Calculated properties

| formula | method | remark | result |
|---|---|---|---|
| SiO2(100) (P43212) covered by LaGa2(0001) (P6/mmm) | r2SCAN+rVV10 | this method failed a lab check: work of separation | work per unit area to separate the interface into two free surfaces 3.27 J m-2 |
| PbClF(001) (P4/nmm) covered by LaOBr(001) (P4/nmm) | r2SCAN+rVV10 | - | work per unit area to separate the interface into two free surfaces 0.47 J m-2; shortest film–substrate distance 3.27 angstrom; interface dipole potential step ΔV 0.03 eV |
| InTe(111) (Fm-3m) covered by C(0001) (P63/mmc) | r2SCAN+rVV10 | - | work per unit area to separate the interface into two free surfaces 0.28 J m-2; shortest film–substrate distance 3.63 angstrom; work function of C minus that of InTe -0.78 eV |
| AgSbF6(100) (Ia-3) covered by VTc(100) (Pm-3m) | r2SCAN+rVV10 | this method failed a lab check: work of separation | work per unit area to separate the interface into two free surfaces 4.09 J m-2 |
| Li2PdO2(001) (Immm) covered by ZrO2(11-1) (P21/c) | r2SCAN+rVV10 | - | work per unit area to separate the interface into two free surfaces 1.46 J m-2; shortest film–substrate distance 1.85 angstrom; interface dipole potential step ΔV 1.52 eV |
| WN(10-10) (P-6m2) covered by Na(110) (Im-3m) | r2SCAN+rVV10 | - | work per unit area to separate the interface into two free surfaces 1.32 J m-2; shortest film–substrate distance 2.30 angstrom; work function of Na minus that of WN -2.12 eV |
| Si(100) (Fd-3m) covered by LaRhO3(100) (Pnma), coincidence cell 3 | r2SCAN+rVV10 | - | work per unit area to separate the interface into two free surfaces 2.64 J m-2; shortest film–substrate distance 1.66 angstrom; interface dipole potential step ΔV -0.787 eV |
| Bi2Al4O9(010) (Pbam) covered by MoS2(0001) (P63/mmc) | r2SCAN+rVV10 | - | work per unit area to separate the interface into two free surfaces 0.18 J m-2; shortest film–substrate distance 3.46 angstrom; interface dipole potential step ΔV 0.06 eV |
| Zr3Al3C5(0001) (P63/mmc) covered by Mo(111) (Im-3m) | r2SCAN+rVV10 | - | work per unit area to separate the interface into two free surfaces 3.19 J m-2; shortest film–substrate distance 2.21 angstrom; work function of Mo minus that of Zr3Al3C5 1.19 eV |
| TiO2(110) (P42/mnm) covered by ScPt(110) (Pm-3m) | r2SCAN+rVV10 | this method failed a lab check: work of separation | work per unit area to separate the interface into two free surfaces 1.89 J m-2 |
| Ga2Te5(121) (I4/m) covered by ZnS(110) (F-43m) | r2SCAN+rVV10 | - | work per unit area to separate the interface into two free surfaces 0.447 J m-2; shortest film–substrate distance 2.34 angstrom; interface dipole potential step ΔV 0.167 eV |
| ZnS(110) (F-43m) covered by LiF(100) (Fm-3m) | r2SCAN+rVV10 | - | work per unit area to separate the interface into two free surfaces 0.20 J m-2; shortest film–substrate distance 2.40 angstrom; interface dipole potential step ΔV -1.29 eV |
| YF3(111)–Re(0001) interface | r2SCAN+rVV10 | this method failed a lab check: a work of adhesion's change between two substrates | reversible work per unit area to separate the interface into two free surfaces 0.710 J m-2; effective work of adhesion min(W_sep, 2γ_metal) 0.713 J m-2; contact angle θ 141 degrees |
| SrTiN2(001) (P4/nmm) covered by FeAs2(010) (Pnnm) | r2SCAN+rVV10 | - | work per unit area to separate the interface into two free surfaces 0.69 J m-2; shortest film–substrate distance 3.35 angstrom; interface dipole potential step ΔV 2.16 eV |
| BeS(110) (F-43m) covered by ZnS(110) (F-43m) | r2SCAN+rVV10 | - | work per unit area to separate the interface into two free surfaces 0.168 J m-2; shortest film–substrate distance 2.23 angstrom; interface dipole potential step ΔV -0.304 eV |
| TiSi(110)–NiAl(110) interface | r2SCAN+rVV10 | - | reversible work per unit area to separate the interface into two free surfaces 2.73 J m-2; effective work of adhesion min(W_sep, 2γ_metal) 2.73 J m-2; contact angle θ 69 degrees; metal–substrate distance 1.73 angstrom |
| GeO2(100) (P42/mnm) covered by NbPd3(101) (I4/mmm) | r2SCAN+rVV10 | this method failed a lab check: work of separation | work per unit area to separate the interface into two free surfaces 3.36 J m-2 |
| AlInP2(100) (P-4m2) [zincblende (110)] covered by MoGe2(001) (Pnma) | r2SCAN+rVV10 | this method failed a lab check: work of separation | work per unit area to separate the interface into two free surfaces 1.86 J m-2 |
| InBi(102) (P4/nmm) covered by Sn(100) (I41/amd) | r2SCAN+rVV10 | - | work per unit area to separate the interface into two free surfaces 0.55 J m-2; shortest film–substrate distance 2.91 angstrom; work function of Sn minus that of InBi -0.05 eV |
| BaSi2O5(100) (Pnma) covered by Na(110) (Im-3m) | r2SCAN+rVV10 | this method failed a lab check: work of separation | work per unit area to separate the interface into two free surfaces 0.39 J m-2 |
| CdP2(010) (Pna21) covered by W5Si3(101) (I4/mcm), coincidence cell 2 | r2SCAN+rVV10 | this method failed a lab check: work of separation | work per unit area to separate the interface into two free surfaces 2.19 J m-2 |
| CdTe(110) (F-43m) covered by CaF2(110) (Fm-3m) | r2SCAN+rVV10 | - | work per unit area to separate the interface into two free surfaces 0.26 J m-2; shortest film–substrate distance 2.26 angstrom; interface dipole potential step ΔV -1.23 eV |
| VB(101)–Cr(110) interface | r2SCAN+rVV10 | - | reversible work per unit area to separate the interface into two free surfaces 4.55 J m-2; effective work of adhesion min(W_sep, 2γ_metal) 4.55 J m-2; metal–substrate distance 1.72 angstrom |
| Mg3Nb6O11(11-20) (P-3m1) covered by TbHg(110) (Pm-3m) | r2SCAN+rVV10 | this method failed a lab check: work of separation | work per unit area to separate the interface into two free surfaces 2.48 J m-2 |
| BaSnO3(110) (Pm-3m) covered by KDyS2(10-14) (R-3m), coincidence cell 2 | r2SCAN+rVV10 | - | work per unit area to separate the interface into two free surfaces 0.891 J m-2; shortest film–substrate distance 2.23 angstrom; interface dipole potential step ΔV 0.107 eV |
| SiGe(110) (F-43m) covered by LaAsTe(100) (Pnma) | r2SCAN+rVV10 | - | work per unit area to separate the interface into two free surfaces 0.78 J m-2; shortest film–substrate distance 2.63 angstrom; interface dipole potential step ΔV -2.51 eV |
| Sr2Ta2O7(010) (Cmcm) covered by Ge3N4(10-10) (P31c) | r2SCAN+rVV10 | - | work per unit area to separate the interface into two free surfaces 1.86 J m-2; shortest film–substrate distance 1.82 angstrom; interface dipole potential step ΔV 1.96 eV |
| P4/nmm BiOBr(001) on Pa-3 MgSe2(100) | r2SCAN+rVV10 | - | work per unit area to separate the interface into two free surfaces 0.204 J m-2; shortest film–substrate distance 3.32 angstrom; interface dipole potential step ΔV -0.0935 eV |
| P4/nmm HfSiS(001) on Fm-3m Co(100) | r2SCAN+rVV10 | - | work per unit area to separate the interface into two free surfaces 1.80 J m-2; shortest film–substrate distance 2.31 angstrom; work function of HfSiS minus that of Co 0.25 eV |
| TaB(001) (Cmcm) covered by W2C(101) (Pbcn) | r2SCAN+rVV10 | - | work per unit area to separate the interface into two free surfaces 5.22 J m-2; shortest film–substrate distance 2.20 angstrom; work function of W2C minus that of TaB 0.59 eV |
| CuInO2(01-12) (R-3m) covered by ZnGa2O4(111) (Fd-3m) | r2SCAN+rVV10 | - | work per unit area to separate the interface into two free surfaces 1.59 J m-2; shortest film–substrate distance 1.83 angstrom; interface dipole potential step ΔV -1.37 eV |
| TaNi3(001) (Pmmn) covered by Li(111) (Im-3m) | r2SCAN+rVV10 | - | work per unit area to separate the interface into two free surfaces 2.42 J m-2; shortest film–substrate distance 2.31 angstrom; work function of Li minus that of TaNi3 -2.03 eV |